Simulation summary

crystal & method & unrelaxed W$_{sep}$ [J/m2] & vertical distance between the monolayer and the surface [Å] & work function Φ of the contact [eV] \\
\hline
monolayer HfSe2 on 1T-TaSe2 & r2SCAN+rVV10 & 0.260 & 3.39 & 4.85 \\